PBE0 predicts that sodium substituting for calcium complexed with oxygen substituting for fluorine in fluorite calcium fluoride (remark: the host may rearrange around O_F(+2)) has a binding energy E_b for (Na_{Ca}–O_{F})^{2+} from Na_{Ca}^{0} + O_{F}^{2+} (energy cost of separating the pair) of 1.41 eV.
r²SCAN predicts that NaCd4P3 [No. 166] has an energy above the hull (EAH) of 0.0 meV/atom, a cohesive energy of 2.21 eV/atom and a ρ of 5.15 g/cm3.
r²SCAN gives PdCuAuIn [No. 47] (at 1.5 GPa) an electronic density of states near the Fermi level (within about 0.2 eV) of 0.365 states/eV per atom and an average Fermi velocity of 7.817 10⁵ m/s.
r²SCAN predicts that CaTiF6 [R-3] has an electron DOS mass m_de of 27 m0, an effective conduction band density of states (300 K) of 3.4e+21 per cm³, an energy separation between the two lowest conduction bands of 0.00 eV, a hole effective mass of 12 m0, a density of states effective mass of holes of 28 m0 and an effective valence band density of states (300 K) of 3.7e+21 per cm³.
GGA-PBEsol predicts that GeTe2 (germanium ditelluride) [No. 140] has an average volume per atom of 27 Å³/atom.
G₀W₀@r²SCAN gives Ni5Pd3O12 [No. 146] (start: r²SCAN) an E_g (G0W0/r2SCAN) of 1.56 eV, a spin-conserving E_g^dir (G0W0/r²SCAN) of 1.65 eV, an energy separation between spin-up and spin-down conduction band edges from one-shot GW on r2SCAN of 0.11 eV and a valence band edge spin splitting (G0W0 on r2SCAN) of 0.05 eV.
r²SCAN predicts that chalcopyrite AgAlS2 [I-42d] has a maximum Pockels coefficient r_max of 1.90 pm/V, a maximum n³r of 23.0 pm/V and a highest n³r normalized by the relative permittivity in the field direction of 3.02 pm/V.
r²SCAN+U+rVV10 gives Tutton salt Cs2Mg(SO4)2·6H2O a net spin moment of 0.0 μB/atom.
Stillinger-Weber (force field) predicts that HgZn2S3 [No. 160] (remark: without LO-TO splitting) has a top zone-centre optical mode of 456 cm-1.
In the lab, CuGaS2 (I-42d) shows a linear thermal expansion coefficient of 7.7 10⁻⁶/K. r²SCAN gives chalcopyrite copper gallium sulfide a mean coefficient of linear thermal expansion at 100 K of 4.2 10⁻⁶/K, a mean coefficient of linear thermal expansion at 200 K of 8.0 10⁻⁶/K, a mean coefficient of linear thermal expansion at room temperature of 9.4 10⁻⁶/K, a mean coefficient of linear thermal expansion at 400 K of 10.0 10⁻⁶/K, a mean coefficient of linear thermal expansion at 500 K of 10.2 10⁻⁶/K and a mean coefficient of linear thermal expansion at 700 K of 10.5 10⁻⁶/K.
r²SCAN predicts that Sc3Rh7P4 [No. 12] has a compression modulus of 194 GPa.
r²SCAN+rVV10 predicts that Cs4BeH6 [Cm] has a hole effective mass along b of 2.1 m0, a hole effective mass at 13° from the c axis of 10 m0 and a m_h at 13° to the (100) plane normal of 32 m0.
r²SCAN+rVV10 predicts that C6H6 [Pbca] has an electron DOS mass m_de of 5.2 m0, an effective conduction band density of states (300 K) of 3e+20 per cm³, an energy separation between the two lowest conduction bands of 0.00 eV, a hole effective mass of 2.9 m0, a density of states effective mass of holes of 4.1 m0 and an effective valence band density of states (300 K) of 2.1e+20 per cm³.
r²SCAN+rVV10 with HSE06 band edges predicts that a tellurium-on-aluminum antisite in CaAl2Te4 [No. 125] (site 2d at 0.75 0.25 0.5, in the growth that favours it most) has an energy of defect formation with the Fermi level at the gap centre of 1.76 eV.
GGA-PBEsol gives CaMgY2O8 [No. 8] a heat of formation of -2.4 eV/atom.
r²SCAN shifted to the HSE06 gap predicts that ZnTa4S8 [No. 216] has a long-wavelength refractive index of 3.52, an electronic contribution to the dielectric constant of 12.4, a n(589 nm) of 3.19, an energy at which direct absorption first reaches 1 per micrometre of 0.82 eV, a calculated absorption threshold measured from the band-gap energy of 0.20 eV and an energy at which direct absorption first reaches 10 per micrometre of 1.33 eV.
r²SCAN+rVV10 predicts that C38H20N4O2 [P-1] has an electron DOS mass m_de of 5.0 m0, an effective conduction band density of states (300 K) of 2.8e+20 per cm³, an energy separation between the two lowest conduction bands of 1.86 eV, a hole effective mass of 4.2 m0, a density of states effective mass of holes of 8.7 m0 and an effective valence band density of states (300 K) of 6.4e+20 per cm³.
SevenNet-l3i5 (machine-learned potential) predicts that VTa2NbC4 [No. 123] has a minimum optical phonon frequency ω_min at the Γ point (imaginary modes negative) of 80.38 cm-1.
r²SCAN+SOC predicts that the (100) surface of LaPtAuSi2 [P4/nmm] (8.6 Å film) has an electronic density of states near the Fermi level (within about 0.2 eV) of 0.534 states/eV per atom.
r²SCAN gives ScNiSn2 [No. 63] a N(E_F) with SOC of 0.42 per eV per atom.
r²SCAN predicts that NaTiO(PO4) [No. 14] has an electron DOS mass m_de of 9.4 m0, an effective conduction band density of states (300 K) of 7.2e+20 per cm³, an energy separation between the two lowest conduction bands of 0.00 eV, a hole effective mass of 4.7 m0, a density of states effective mass of holes of 11 m0 and an effective valence band density of states (300 K) of 9e+20 per cm³.
PET-OMat-S (machine-learned potential) gives MgMnC2O6 [R-3] a minimum optical phonon frequency ω_min at the Γ point (imaginary modes negative) of 171.0 cm-1.
r²SCAN+U gives TlCeIn2I6 [No. 146] an absolute value of the spin moment μ_S at the Ce site (SOC included) of 1.02 μB and a total spin magnetic moment with spin-orbit coupling of 0.99 μB per formula unit.
r²SCAN+rVV10 predicts that VS2 (vanadium disulfide) [No. 166] has a minimum optical phonon frequency ω_min at the Γ point (imaginary modes negative) of 140.4 cm-1.